Calculated properties

La2Si2O7 glass, C interstitial (C(i)), site-averaged
functional: r2SCAN meta-GGA
remark: the same calculation in HSE06 failed its lab check; a learned potential made the glass
transition level above valence band (-2/-3): 3.80 eV
transition level above valence band (-3/-4): 3.23 eV
transition level above valence band (+4/+2): 1.52 eV
transition level above valence band (+2/0): 2.73 eV
transition level above valence band (+1/-1): 2.67 eV
transition level above valence band (0/-2): 2.89 eV

BaLa2ZnO5 (I4/mcm), N incorporated on the O sublattice (N(O)), 16l Wyckoff site, x = 0.15, y = 0.65, z = 0.37
functional: r2SCAN with HSE06 band edges
remark: further charges may be stable
transition level above valence band (0/-1): 1.75 eV
transition level below conduction band (0/-1): 2.90 eV

HgBeSe2 (I-42d), F on Se's site
functional: r2SCAN with HSE06 band edges
transition level above valence band (+1/-1): 1.16 eV
transition level below conduction band (+1/-1): 0.70 eV

baddeleyite-type HfO2, Mg incorporated on the Hf sublattice paired with Mg incorporated on the Hf sublattice (Mg(Hf)–Mg(Hf))
functional: HSE06 hybrid DFT
remark: the host may rearrange around Mg_Hf–Mg_Hf(-1)
transition level above valence band (-1/-2): 1.54 eV
transition level below conduction band (-1/-2): 4.15 eV

Ba2AgSi3 (Fddd), Ag vacancy (V(Ag))
functional: HSE06 hybrid DFT
transition level above valence band (0/-1): 0.00 eV
transition level below conduction band (0/-1): 0.17 eV

AgCdInS3 (Cm), Sr incorporated on the Ag sublattice (Sr(Ag))
functional: r2SCAN+rVV10 with HSE06 band edges
transition level above valence band (+1/0): 1.23 eV
transition level below conduction band (+1/0): 0.02 eV

Si2(CN2)N2 (Aea2), antisite Si on the N sublattice (Si(N)), 8b site (0.03, 0.09, 0.06)
functional: r2SCAN with HSE06 band edges
remark: further charges may be stable
transition level above valence band (+3/+1): 1.15 eV
transition level below conduction band (+3/+1): 4.63 eV
transition level above valence band (0/-1): 3.89 eV
transition level below conduction band (0/-1): 1.89 eV

ZnGa2GeN4 (I-42m), Si incorporated on the Ga sublattice (Si(Ga))
functional: DD-RSH-CAM
transition level above valence band (+1/0): 3.41 eV
transition level below conduction band (+1/0): 0.03 eV

Sc2O3 glass, C incorporated on the Sc site (C(Sc)), site-averaged
functional: r2SCAN meta-GGA
remark: the same calculation in HSE06 failed its lab check; a learned potential made the glass
transition level above valence band (+1/0): 3.64 eV
transition level above valence band (0/-1): 2.51 eV
transition level above valence band (+1/-1): 3.08 eV

4H-SiC, Be incorporated on the Si sublattice paired with vanadium incorporated on the Si sublattice
functional: HSE06 hybrid DFT
transition level above valence band (0/-1): 0.57 eV
transition level below conduction band (0/-1): 2.57 eV
transition level above valence band (-1/-2): 1.99 eV
transition level below conduction band (-1/-2): 1.15 eV

alpha-Sr3(PO4)2, O self-interstitial (O(i))
functional: DD-RSH-CAM
transition level above valence band (+2/+1): 1.66 eV
transition level below conduction band (+2/+1): 7.92 eV
transition level above valence band (+1/0): 2.67 eV
transition level below conduction band (+1/0): 6.91 eV
transition level above valence band (0/-2): 5.04 eV
transition level below conduction band (0/-2): 4.54 eV

monoclinic ZrO2 (P21/c), F on O's site next to interstitial F
functional: HSE06 hybrid DFT
remark: F_O–F_i can rearrange into a lower defect
transition level above valence band (+1/0): 0.69 eV
transition level below conduction band (+1/0): 4.51 eV
transition level above valence band (0/-1): 5.13 eV
transition level below conduction band (0/-1): 0.08 eV

β-Si3N4, Al incorporated on the Si sublattice paired with C incorporated on the N sublattice (Al(Si)–C(N))
functional: HSE06 hybrid DFT
transition level above valence band (+1/0): 0.22 eV
transition level below conduction band (+1/0): 5.55 eV
transition level above valence band (0/-1): 1.95 eV
transition level below conduction band (0/-1): 3.83 eV
transition level above valence band (-1/-2): 2.98 eV
transition level below conduction band (-1/-2): 2.79 eV

Zr(PO4)F (C2/c), O vacancy (V(O)), Wyck. 8f, x/a = 0.16, y/b = 0.01, z/c = 0.41
functional: DD-RSH-CAM
transition level above valence band (+2/0): 5.05 eV
transition level below conduction band (+2/0): 3.62 eV
transition level above valence band (0/-1): 6.94 eV
transition level below conduction band (0/-1): 1.74 eV

Be2C (Fm-3m), Be vacancy (V(Be))
functional: r2SCAN with HSE06 band edges
transition level above valence band (0/-1): 0.05 eV
transition level below conduction band (0/-1): 1.86 eV
transition level above valence band (-1/-2): 0.19 eV
transition level below conduction band (-1/-2): 1.72 eV

B-Nb2O5, Sn incorporated on the Nb sublattice (Sn(Nb))
functional: DD-RSH-CAM
remark: further charges may be stable
transition level above valence band (0/-1): 1.96 eV
transition level below conduction band (0/-1): 2.94 eV

Th2S5 (Pbcn), Th vacancy
functional: r2SCAN with HSE06 band edges
remark: further charges may be stable
transition level above valence band (+2/0): 0.24 eV
transition level below conduction band (+2/0): 2.50 eV
transition level above valence band (0/-1): 0.87 eV
transition level below conduction band (0/-1): 1.86 eV
transition level above valence band (-1/-4): 0.88 eV
transition level below conduction band (-1/-4): 1.86 eV

La3CuGeS7 (P63), Cu vacancy
functional: r2SCAN with HSE06 band edges
transition level above valence band (+1/-1): 0.26 eV
transition level below conduction band (+1/-1): 2.45 eV

BaTi5O11 (P2_1/c), O self-interstitial (O(i))
functional: DD-RSH-CAM
remark: further charges may be stable
transition level above valence band (+4/+3): 1.72 eV
transition level below conduction band (+4/+3): 3.80 eV
transition level above valence band (+3/+1): 2.03 eV
transition level below conduction band (+3/+1): 3.50 eV
transition level above valence band (+1/0): 2.39 eV
transition level below conduction band (+1/0): 3.14 eV

MgCd2Se2S (Cmc2_1), Mg vacancy (V(Mg))
functional: DD-RSH-CAM
remark: further charges may be stable
transition level above valence band (+4/+2): 0.29 eV
transition level below conduction band (+4/+2): 2.84 eV
transition level above valence band (+2/0): 1.25 eV
transition level below conduction band (+2/0): 1.88 eV
transition level above valence band (0/-2): 1.58 eV
transition level below conduction band (0/-2): 1.55 eV

HfZrO4 (Pc), Mg incorporated on the Hf sublattice paired with Y incorporated on the Zr sublattice (Mg(Hf)–Y(Zr)), ordered alloy
functional: HSE06 hybrid DFT
remark: the host may rearrange around Mg_Hf–Y_Zr(0)
transition level above valence band (0/-1): 1.18 eV
transition level below conduction band (0/-1): 4.41 eV

wurtzite GaN (P6_3mc), Sn incorporated on the Ga sublattice paired with Sn incorporated on the Ga sublattice (Sn(Ga)–Sn(Ga))
functional: HSE06 hybrid DFT
transition level above valence band (+2/+1): 3.06 eV
transition level below conduction band (+2/+1): 0.13 eV

BaSrZn2O2Se2 (P3m1), O vacancy, site 1c at 2/3 1/3 0.45
functional: r2SCAN with HSE06 band edges
remark: further charges may be stable
transition level above valence band (+2/+1): 1.42 eV
transition level below conduction band (+2/+1): 1.72 eV
transition level above valence band (+1/0): 1.76 eV
transition level below conduction band (+1/0): 1.38 eV

Ag2CdSnSeS3 (Cm), Al on Sn's site
functional: HSE06 hybrid DFT
transition level above valence band (0/-1): 0.06 eV
transition level below conduction band (0/-1): 1.06 eV